Within r²SCAN, rock-salt LuTe [Fm-3m, #225] is found to have a conventional cell volume (8 atoms) of 218.1 Å³.